| Compound | Symmetry | Case | Functional | Remark | Result |
|---|---|---|---|---|---|
| (121) Cu4Pt surface | I4/m | Cu4Pt termination above Cu4Pt | DFT (r2SCAN) | - | change in distance of the outermost Cu atoms from the slab midplane on relaxation -0.03 Å; change in distance of the outermost Pt atoms from the slab midplane on relaxation -0.02 Å |
| Pb2ScPaO6 | C2/m | - | DFT (r2SCAN) | - | computed Eg 2.32 eV |
| glassy Se0.43S0.39As0.18 | - | - | r²SCAN with HSE06's shift | a learned potential made the glass | refractive index at 1550 nm 2.497 |
| VRhTe4 | Cm | - | r²SCAN+rVV10 | - | Rh 4d partial density of states at the Fermi level per eV per Rh atom 0.25; V 3d partial density of states at the Fermi level per eV per V atom 1.18; Te 5s partial density of states at the Fermi level per eV per Te atom 0.011; Te 5p partial density of states at the Fermi level per eV per Te atom 0.35 |
| VCuF6 | P-1 | at 300 K | DFT (r2SCAN) | - | median group velocity of heat-carrying phonons along the direction of highest thermal conductivity 2.3 km/s; median τ of heat-carrying phonons along the κ_max direction 4.4 ps |
| Sc4GaC2As | P-6m2 | - | DFT (r2SCAN) | - | zz component of the Ga electric-field-gradient tensor in its principal axis system -21.3 ×10²¹ V/m²; η of the EFG at Ga 0.00; Ga NQCC (absolute value) 88.2 MHz; highest Ga NQR frequency 44.1 MHz; zz component of the C electric-field-gradient tensor in its principal axis system 0.32 ×10²¹ V/m²; η of the EFG at C 0.00 |
| V2La5O12 | C2 | - | r²SCAN+U | - | average QTAIM atomic volume of La 18.9 Å3; average QTAIM atomic volume of V 6.9 Å3; average QTAIM atomic volume of O 14.8 Å3 |
| Fe2ThGe2 | I4/mmm | - | DFT (r2SCAN) | - | E_f -0.42 eV per atom |
| Al2AgNaS4 | I-42m | - | DFT (r2SCAN) | - | effective mass of conduction electrons within the a–b plane 0.29 m_e; electron effective mass along c 0.35 m_e |
| Ba2ZnAs2 | Cmc21 | - | r²SCAN+rVV10 | without LO-TO splitting | ω_max(Γ) 205 cm^-1 |
| Co4LuBaO7 | Pna21 | - | r²SCAN+U shifted to the HSE06 gap | - | computed energy difference ΔE (absorption onset minus band gap) 0.02 eV; absorption threshold for vertical transitions at α = 10 μm⁻¹ 2.00 eV; 589 nm absorption coefficient due to k-conserving transitions 5.7 per μm; ideal solar cell efficiency for a 0.5 μm thick absorber with direct absorption only 21.9 % |
| AlZnON | Pca21 | - | DFT (r2SCAN) | signs depend on the cell's orientation | electro-optic tensor element r33 1.87 pm/V; electro-optic tensor element r23 -0.87 pm/V; electro-optic tensor element r13 -0.58 pm/V; electro-optic tensor element r42 -0.44 pm/V; electro-optic tensor element r51 -0.28 pm/V |